DFT results

Crystal  Symmetry  Functional  Orbital moment μL of Zr for spins parallel to the a axis [μ_B]  Orbital moment μL of W for spins parallel to the a axis [μ_B]  Orbital moment μL of Fe for spins parallel to the a axis [μ_B]
cubic Fe4WZr  F-43m  r²SCAN + SOC  -0.018  -0.131  0.052